First-principles data

HSE06 gives HgPbZnCdS$_{4}$ in Cm, no. 8 a cell volume (16 atoms) of 411.5 Å³ and a volume per atom of 25.72 Å³.

LDA predicts that Ca3Cu2 in P-3m1 has a volume of the unit cell of 120.0 Å³ and a number of formula units Z of 1.

r2SCAN gives Y$_{6}$Ag$_{5}$Zn in Cmmm, no. 65 a volume of the unit cell (24 atoms) of 567.1 Å³.

r2SCAN predicts that CrTe$_{2}$F in R$\bar{3}$m, no. 166 has a volume of the conventional unit cell (hexagonal axes) of 316.3 Å³ and a number of atoms in the cell of 12.

PET-OMAD-S (machine-learned potential) predicts that Sr2HgGe in Fm-3m has a volume of the unit cell (Z = 4) of 458.1 Å³.

rVV10 predicts that HfZrS$_{4}$ in C2/c, no. 15 has a conventional cell volume of 549.3 Å³ and a number of formula units Z of 4.

r2SCAN predicts that Ta$_{2}$Pd$_{9}$Ag in P4/mmm, no. 123 has a cell volume V (Z = 1) of 183.8 Å³ and a volume per atom of 15.32 Å³.

r2SCAN predicts that LaRhGe$_{2}$ in Cmcm, no. 63 has a unit cell volume of 331.0 Å³, a number of atoms in the cell of 16 and a volume per atom of 20.69 Å³.